Calculated properties

PBE predicts that Cu2InAlS4 (P-3m1) has a cell volume V of 169.3 Å³ and a number of formula units Z of 1.
r2SCAN gives MgLuAg2 (No. 123) a cell volume V (Z = 1) of 80.98 Å³.
HSE06 gives ordered Ba0.5Ca0.5WO4 (No. 12) a volume of the conventional unit cell (24 atoms) of 463.7 Å³.
HSE06 gives BaAlGa3O7 (No. 173) a cell volume V (24 atoms) of 298.0 Å³.
MACE-MPA-0 (machine-learned potential) gives Lu2Pt2Ga (No. 12) a unit-cell volume of 199.2 Å³, a number of formula units Z of 2 and a volume per atom of 19.92 Å³.
r2SCAN+U gives Na3Sc3VO8 (No. 166) a cell volume (hexagonal axes, Z = 3) of 542.2 Å³.
r2SCAN gives NaMnP (No. 129) a unit cell volume of 112.3 Å³, a number of atoms in the cell of 6 and a volume per atom of 18.72 Å³.
r2SCAN gives ScTiPtGa (No. 99) a cell volume V (4 atoms) of 66.51 Å³.